Formula & Space group & System & Functional & Remark & Result \\
\hline
Cl6 Cs2 Li1 Sb1 & Fm-3m & on the lattice of Cs2LiYCl6 & HSE06+BSE & - & RI at 589 nm (incl. excitons) 2.104 \\
Mn1 Na2 Se4 Y1 & P2/m & - & r2SCAN & - & volume per atom 23.7 Å^3/atom \\
Bi2FeGaO6 & Pc & - & r2SCAN+U & - & volume per atom 12.4 Å^3/atom \\
PaMnFeP2 & I-4m2 & - & r2SCAN & - & (ρλ)_max (worst transport axis) 44.4 ×10⁻¹⁶ Ω m² \\
CuS & P63mc & -2.4% biaxial strain in the (0001) plane & r2SCAN & - & lowest q = 0 optical phonon frequency ν_opt (minus sign if imaginary) 28.45 cm^-1 \\
Ga0.875Al0.125N–Ga0.4375Al0.5625N heterointerface, coherently strained to (0001)-oriented GaN & - & - & HSE06 + spin-orbit coupling & this method failed a lab check: barrier for holes & valence band offset Ev(first layer) − Ev(second layer) 0.243 eV \\
C1 Hf1 Nb1 Si1 & Pmn2_1 & - & PET-MAD-S 1.6 (machine-learned potential) & - & lowest q = 0 optical phonon frequency ν_opt (minus sign if imaginary) 104.5 cm^-1 \\
Hf2NiPd3Al2 & P3m1 & - & r2SCAN & - & aluminum 3p occupation number per atom 2.4; occupied Al 3p band center relative to the Fermi level -3.05 eV \\